Task: estimate the r²SCAN result for Sc2AgSi2 (space group P4/mbm).
Answer: bulk resistivity times mean free path along the axis where the product is largest 17.3 ×10⁻¹⁶ Ω m²

Q: What does r²SCAN give for AgSb (space group C2/m)?
A: The bulk resistivity times mean free path along the axis where the product is largest is 25.4 ×10⁻¹⁶ Ω m².

Q: What does r²SCAN give for LaSc5Al3 (space group P63/mcm)?
A: The bulk resistivity times mean free path along the axis where the product is largest is 43.2 ×10⁻¹⁶ Ω m².

Q: What does r2SCAN+rVV10 give for AgTa2S4 (space group P-3m1)?
A: The bulk resistivity times mean free path along the axis where the product is largest is 791 ×10⁻¹⁶ Ω m².

Q: What does r²SCAN give for LaNi2SbAs (space group P4/nmm)?
A: The bulk resistivity times mean free path along the axis where the product is largest is 49.3 ×10⁻¹⁶ Ω m².

Q: What does r²SCAN give for Mg2CoIn8 (space group P4/mmm)?
A: The bulk resistivity times mean free path along the axis where the product is largest is 26.0 ×10⁻¹⁶ Ω m².

Q: What does r²SCAN give for Sc7Co2S2 (space group Imm2)?
A: The bulk resistivity times mean free path along the axis where the product is largest is 86.0 ×10⁻¹⁶ Ω m².

Q: What does r²SCAN give for ScPdGa2 (space group Cmcm)?
A: The bulk resistivity times mean free path along the axis where the product is largest is 17.5 ×10⁻¹⁶ Ω m².

Q: What does r²SCAN give for WPt9Zn2 (space group P4/mmm)?
A: The bulk resistivity times mean free path along the axis where the product is largest is 27.8 ×10⁻¹⁶ Ω m².

Q: What does r²SCAN give for TaAlGe (space group Fdd2)?
A: The bulk resistivity times mean free path along the axis where the product is largest is 18.3 ×10⁻¹⁶ Ω m².

Q: What does r²SCAN give for Sc6Ni5Ge (space group Cmmm)?
A: The bulk resistivity times mean free path along the axis where the product is largest is 12.5 ×10⁻¹⁶ Ω m².

Q: What does r2SCAN+rVV10 give for AgPbBr4 (space group P2_1/c)?
A: The bulk resistivity times mean free path along the axis where the product is largest is 80.0 ×10⁻¹⁶ Ω m².

Q: What does r²SCAN give for ScNi2Ge3 (space group I4/mmm)?
A: The bulk resistivity times mean free path along the axis where the product is largest is 19.2 ×10⁻¹⁶ Ω m².

Task: estimate the r²SCAN result for CrFe2Rh2 (space group C2/c).
Answer: bulk resistivity times mean free path along the axis where the product is largest 19.0 ×10⁻¹⁶ Ω m² and transport spin polarization 47 %

Q: What does r²SCAN give for La2Pt3Si5 (space group Ibam)?
A: The bulk resistivity times mean free path along the axis where the product is largest is 57.4 ×10⁻¹⁶ Ω m².

Q: What does r²SCAN give for CaPd2Ge (space group Cmcm)?
A: The bulk resistivity times mean free path along the axis where the product is largest is 57.7 ×10⁻¹⁶ Ω m².

Task: estimate the r2SCAN+rVV10 result for AlTeSe4 (space group P2/m).
Answer: bulk resistivity times mean free path along the axis where the product is largest 73.3 ×10⁻¹⁶ Ω m²

Task: estimate the r²SCAN result for Zr2Rh3Cu4 (space group C2/m).
Answer: bulk resistivity times mean free path along the axis where the product is largest 17.1 ×10⁻¹⁶ Ω m²

Q: What does r²SCAN give for YPt8P2 (space group C2/m)?
A: The bulk resistivity times mean free path along the axis where the product is largest is 23.0 ×10⁻¹⁶ Ω m².

Q: What does r2SCAN+rVV10 give for YGeTe4 (space group Cmc2_1)?
A: The bulk resistivity times mean free path along the axis where the product is largest is 323 ×10⁻¹⁶ Ω m².

Task: estimate the r²SCAN result for Ca2Ni2Zn3 (space group C2/m).
Answer: bulk resistivity times mean free path along the axis where the product is largest 23.5 ×10⁻¹⁶ Ω m²

Task: estimate the r²SCAN result for Zr4CoPdAs2 (space group Pm).
Answer: bulk resistivity times mean free path along the axis where the product is largest 34.3 ×10⁻¹⁶ Ω m²

Task: estimate the r²SCAN result for Pd8Cu3 (space group C2/m).
Answer: bulk resistivity times mean free path along the axis where the product is largest 15.4 ×10⁻¹⁶ Ω m² and transport spin polarization 36 %

Task: estimate the r²SCAN result for CoNi14Ru (space group Amm2).
Answer: bulk resistivity times mean free path along the axis where the product is largest 12.1 ×10⁻¹⁶ Ω m² and transport spin polarization 36 %

Q: What does r²SCAN give for TiIn2 (space group Cmmm)?
A: The bulk resistivity times mean free path along the axis where the product is largest is 28.6 ×10⁻¹⁶ Ω m².

Q: What does r²SCAN give for ordered Ta0.5Nb0.5C (space group R-3m)?
A: The bulk resistivity times mean free path along the axis where the product is largest is 9.01 ×10⁻¹⁶ Ω m².

Task: estimate the r²SCAN result for Sc6RuZn5 (space group Cmmm).
Answer: bulk resistivity times mean free path along the axis where the product is largest 17.2 ×10⁻¹⁶ Ω m²

Task: estimate the r2SCAN+rVV10 result for LuHCl (space group R-3m).
Answer: bulk resistivity times mean free path along the axis where the product is largest 487 ×10⁻¹⁶ Ω m²

Task: estimate the r²SCAN result for Cu3Au8In2 (space group Cmmm).
Answer: bulk resistivity times mean free path along the axis where the product is largest 13.8 ×10⁻¹⁶ Ω m²

Q: What does r²SCAN give for Pd4Cu4Ag (space group P-1)?
A: The bulk resistivity times mean free path along the axis where the product is largest is 14.3 ×10⁻¹⁶ Ω m².

Q: What does r²SCAN give for CuSnSbS4 (space group Imma)?
A: The bulk resistivity times mean free path along the axis where the product is largest is 88.1 ×10⁻¹⁶ Ω m².

Task: estimate the r²SCAN result for Na2MgRhO4 (space group P2/m).
Answer: bulk resistivity times mean free path along the axis where the product is largest 262 ×10⁻¹⁶ Ω m² and transport spin polarization -100 %